First-principles data

When Cu9 In11 Se20 [I4̄] is calculated with r2SCAN+rVV10, the occupied Se 4p band center relative to the valence band maximum is -4.42 eV.

We ran r2SCAN on Co1 P2 Pd1 Zr4 [Pm] and found that its mean atomic volume is 17.5 Å³ per atom.

When Al2 Ru2 Sc1 [P4/mbm] is calculated with r2SCAN, the EFG V_zz (Sc) is 6.89 ×10²¹ V/m², the η_Q(Sc) is 0.00, the modulus of the scandium nuclear quadrupole coupling e²Qq/h is 36.6 MHz, the max. NQR freq. (Sc) is 7.85 MHz, the EFG V_zz (Ru) is 8.74 ×10²¹ V/m² and the η_Q(Ru) is 0.91.

When Pm on Sc's site in Sc2Se2S [C2/m] (site 2d at 0 0.5 0.5, in the growth that favours it most) is calculated with r2SCAN with HSE06 band edges, the E_form at the VBM (q = 0) is 0.33 eV.

We ran HSE06 on Ag4 O1 Se1 [P4mm] and found that its ΔE_f is -0.04 eV/atom.

We ran SevenNet-l3i5 (machine-learned potential) on Al2 Ca1 Te4 [P4/nbm] and found that its min. optical phonon freq. at Γ (imag. as negative) is 40.81 cm⁻¹.

When the N_S defect in olivine-type Mg₂SiS₄ [Pnma] (growth environment most conducive to this defect, lattice site 4c (0.07, 0.25, 0.74)) is calculated with r2SCAN with HSE06 band edges (remark: further charges may be stable), the defect formation energy E^f for a mid-gap Fermi level is 1.81 eV.

When C₈H₁₄Br₂N₂O₂ [P2₁/c] is calculated with r2SCAN+rVV10, the average Bader charge of C is 0.47 e, the average Bader charge of H is 0.13 e, the average Bader charge of O is -1.27 e, the average Bader charge of N is -1.32 e and the average Bader charge of Br is -0.15 e.